HISS gives La₂FeAlO₆ in I4/m, No. 87 (remark: not the ground state) a net moment per formula unit of 5.0 μB. HSE06+D3 predicts that GaOCl in P4/nmm, No. 129 has a net moment per formula unit of 0.00 μB. r2SCAN meta-GGA predicts that NiIr8 in I4/mmm has a net moment per formula unit of 0.00 μB. r2SCAN meta-GGA predicts that Sr₅Mn₅O₁₄ in P3̄m1, No. 164 (remark: another spin order may be lower) has a net moment per formula unit of 16.99 μB.